* BaNi4InO7 in F-43m, spins tetrahedral: PBEsol (remark: doubtful) energy relative to the parallel start 54.91 meV per Ni atom